DFT results

At the DFT-r2SCAN level, the PtGeS (1 0 0) surface in Pca21 (remark: on (100), C next to Ge, H to Pt) shows a barrier to splitting gaseous CH4 in r2SCAN of 1.052 eV, a barrier to splitting adsorbed CH4 in r2SCAN of 1.15 eV, a transition-state energy for splitting CH4 in r2SCAN of 1.05 eV and an energy of CH4's fragments side by side in r2SCAN of -1.17 eV.